Computed values

| formula | space group | functional | remark | result |
|---|---|---|---|---|
| orthorhombic AlB2Ir5Sc2 | Cmmm | DFT (r2SCAN) | - | net moment 0.00 μB/formula unit |
| monoclinic Ba2H6Ni | C2/m | DFT (r2SCAN) | - | total magnetic moment 0.00 μB/formula unit |
| Ba3(BO3)P | P63/mmc | r2SCAN+rVV10 | - | total magnetic moment 0.00 μB per formula unit |
| tetragonal Bi2NaTi2W4 | I4/mmm | DFT (r2SCAN) | - | net magnetic moment 0.00 μB per formula unit |
| tetragonal NiO6SnY2 | P4/mmm | DFT (PBEsol) | - | total magnetic moment per formula unit 0.47 μ_B |
| cubic InNd4Os | F-43m | DFT (r2SCAN) | 4f moments left out | total magnetic moment per formula unit 0.00 μB |
| monoclinic HfMnO4 | P2/c | r2SCAN+U | - | total magnetic moment per formula unit 0.00 μB |
| hexagonal CoFeSi | P6_3/mmc | TM | - | total magnetic moment 2.48 μB/formula unit |